First-principles data

compound	space group	functional	result
tetragonal Co2NiPd	P4/nmm	r²SCAN	conventional cell volume 94.96 Å³; number of atoms in the cell 8
monoclinic ZrTiCl8	P2	SevenNet-0+D3(BJ) (machine-learned potential)	cell volume 255.7 Å³; number of formula units Z 1
BaSnO3	R-3	BLYP+D3	unit-cell volume (hexagonal axes) 519.8 Å³; number of formula units Z 6
beta-Sb2Te3	-	PBE+D3(BJ)	volume of the conventional unit cell (20 atoms) 612.6 Å³
orthorhombic NaAlSe2	Pna21	r²SCAN	cell volume 424.5 Å³; number of atoms in the cell 16
Cu3PS4	Pmn21	HSE	volume of the unit cell 281.6 Å³; number of formula units Z 2
hexagonal CaNi5	P6/mmm	r²SCAN	cell volume 80.34 Å³; number of formula units Z 1
hexagonal MnAl3	P63/mmc	r²SCAN	unit cell volume (Z = 6) 369.1 Å³
monoclinic NaBa2WO5(OH)	Cm	r²SCAN	unit cell volume (Z = 2) 302.5 Å³
hexagonal Ti2ZrRuN4	P-6m2	HSE	volume of the conventional unit cell 82.65 Å³; number of formula units Z 1
trigonal ScMgZr2Tc8	P3m1	r²SCAN	volume of the unit cell 200.5 Å³; number of atoms in the cell 12; volume per atom 16.71 Å³
hexagonal TaRhGa	P-62m	r²SCAN	unit cell volume (9 atoms) 136.8 Å³
Ag2HgGeTe3S	Cm	HSE06+D3	unit cell volume (Z = 2) 447.8 Å³
hexagonal SnZnSe2	P63mc	sX-LDA	unit-cell volume 217.8 Å³; number of atoms in the cell 8; volume per atom 27.22 Å³
monoclinic Ge2SeS	P21/m	r2SCAN+D4	unit-cell volume 180.7 Å³; number of formula units Z 2
cubic In4Se3S	Pm-3m	PET-MAD-S 1.6 (machine-learned potential)	volume of the conventional unit cell 196.6 Å³; number of formula units Z 1